Computed values

- wurtzite AlAs in P6_3mc, +2.4% uniaxial strain along [0001], other dimensions held: DFT-r2SCAN strain energy 6.421 meV per atom, axial stress under uniaxial loading (tensile positive) 3.699 GPa
- zinc-blende CdSe, +3% uniaxial strain along [110], other dimensions held: SevenNet-l3i5 (machine-learned potential) strain energy 5.485 meV per atom, axial stress under uniaxial loading (tensile positive) 1.934 GPa
- TaPd7 in I4/mmm, +3% biaxial strain in the (110) plane: SevenNet-0 (machine-learned potential) strain energy 17.51 meV per atom, average of the two in-plane principal stresses (tension taken as positive) 5.867 GPa
- ilmenite MgTiO3, +3% biaxial strain in the (11-20) plane: rigid-ion Morse (force field) strain energy 16.75 meV per atom, average of the two in-plane principal stresses (tension taken as positive) 7.988 GPa
- ordered In0.5Ga0.5P0.75Sb0.25 in Cm, +1.5% biaxial strain in the (010) plane: DFT-PBEsol strain energy 4.220 meV per atom, average of the two in-plane principal stresses (tension taken as positive) 1.881 GPa
- zinc-blende BeSe in F-43m, +1.12% shear strain between [001] and [110]: r2SCAN-L strain energy 0.453 meV per atom, shearing stress 0.760 GPa
- ordered FrZn0.5Cd0.5As in P-6m2, +1.5% biaxial strain in the (0001) plane, other dimensions held: DFT-r2SCAN strain energy 4.594 meV per atom, average of the two in-plane principal stresses (tension taken as positive) 1.372 GPa
- ordered Mg0.5Zn0.5O in P4/mmm, -0.5% uniaxial strain along [110]: DFT-PBEsol strain energy 0.196 meV per atom, axial stress under uniaxial loading (tensile positive) -1.015 GPa
- MgCdSeTe in R3m, -2% biaxial strain in the (10-10) plane: DFT-PBEsol strain energy 4.860 meV per atom, average of the two in-plane principal stresses (tension taken as positive) -1.224 GPa
- ordered Ca2AsBr0.5I0.5 in R-3m, +4.5% shear strain between [11-20] and [1-100]: SevenNet-0 (machine-learned potential) strain energy 3.204 meV per atom, shearing stress 0.753 GPa
- Pb4SnS4Se in R-3m, +2% biaxial strain in the (0001) plane, other dimensions held: GAM strain energy 6.819 meV per atom, average of the two in-plane principal stresses (tension taken as positive) 1.885 GPa
- LaNiAl in C2/m, +3.38% shear strain between [010] and [100]: SevenNet-l3i5 (machine-learned potential) strain energy 2.629 meV per atom, shearing stress 1.183 GPa
- ordered Sr0.5Ca0.5HfN2 in P4mm, +0.8% biaxial strain in the (001) plane: r2SCAN+D3(BJ) strain energy 1.400 meV per atom, average of the two in-plane principal stresses (tension taken as positive) 1.741 GPa
- Cu3Au-type MnNi3, +1% uniaxial strain along [001]: MEAM (force field) strain energy 0.460 meV per atom, axial stress under uniaxial loading (tensile positive) 1.317 GPa
- ordered K0.5Na0.5TlI2 in P2/m, -3% uniaxial strain along [100]: DFT-PBEsol strain energy 1.261 meV per atom, axial stress under uniaxial loading (tensile positive) -0.329 GPa
- ordered Mg0.25Hg0.25Zn0.5Te in P3m1, -3% biaxial strain in the (0001) plane: DFT-PBEsol strain energy 14.57 meV per atom, average of the two in-plane principal stresses (tension taken as positive) -2.606 GPa
- Pb7SSe4Te2 in R-3m, +1.6% uniaxial strain along [11-20]: DFT-PBEsol strain energy 1.235 meV per atom, axial stress under uniaxial loading (tensile positive) 0.866 GPa
- BaNiF6 in R-3m, +2% uniaxial strain along [1-100], other dimensions held: WC strain energy 0.455 meV per atom, axial stress under uniaxial loading (tensile positive) 1.321 GPa
- CsY2TlSe4 in P-6m2, +1% uniaxial strain along [0001]: optB88-vdW strain energy 0.561 meV per atom, axial stress under uniaxial loading (tensile positive) 0.609 GPa
- ordered Cd0.75Hg0.25Se in Pm, -1.2% biaxial strain in the (100) plane: PET-MAD-S 1.6 (machine-learned potential) strain energy 2.102 meV per atom, average of the two in-plane principal stresses (tension taken as positive) -0.962 GPa
- TaRuAs in F-43m, +3% biaxial strain in the (111) plane: PET-OMat-S (machine-learned potential) strain energy 23.97 meV per atom, average of the two in-plane principal stresses (tension taken as positive) 7.077 GPa
- ilmenite-type ZnSiO3, +3.6% uniaxial strain along [0001]: MACE-MPA-0+D3(BJ) (machine-learned potential) strain energy 9.084 meV per atom, axial stress under uniaxial loading (tensile positive) 8.679 GPa
- high-temperature hexagonal BaAl2O4, -1.2% biaxial strain in the (0001) plane: MACE-MPA-0 (machine-learned potential) strain energy 2.580 meV per atom, average of the two in-plane principal stresses (tension taken as positive) -2.261 GPa
- In2AlN3 in I-4m2, -0.75% biaxial strain in the (001) plane: DFT-r2SCAN strain energy 0.980 meV per atom, average of the two in-plane principal stresses (tension taken as positive) -1.398 GPa
- GaPO4 in I-4, +1% uniaxial strain along [110]: MACE-MPA-0 (machine-learned potential) strain energy 0.178 meV per atom, axial stress under uniaxial loading (tensile positive) 0.354 GPa
- huanzalaite (MgWO4), -0.5% uniaxial strain along [010]: SCAN strain energy 0.185 meV per atom, axial stress under uniaxial loading (tensile positive) -0.921 GPa
- BaCa3Ge8 in R32, -1.5% uniaxial strain along [0001]: DFT-r2SCAN strain energy 1.595 meV per atom, axial stress under uniaxial loading (tensile positive) -1.366 GPa
- Nb7Ni in R-3m, -1% uniaxial strain along [11-20]: GFN1-xTB (tight binding) strain energy 0.429 meV per atom, axial stress under uniaxial loading (tensile positive) -0.871 GPa
- AgAlSiSe4 in I-4, +2% uniaxial strain along [001]: DFT-r2SCAN strain energy 0.821 meV per atom, axial stress under uniaxial loading (tensile positive) 0.557 GPa
- L12 Pt3Ag in Pm-3m, +2.4% biaxial strain in the (001) plane: DFT-HSE06 (remark: doubtful) strain energy 8.005 meV per atom
- Sn in Cmcm, -1.5% biaxial strain in the (001) plane: r2SCAN+D3(BJ) strain energy 4.891 meV per atom, average of the two in-plane principal stresses (tension taken as positive) -1.406 GPa
- SnHg3S4 in P-43m, +1% biaxial strain in the (001) plane: r2SCAN+SOC strain energy 0.517 meV per atom, average of the two in-plane principal stresses (tension taken as positive) 0.300 GPa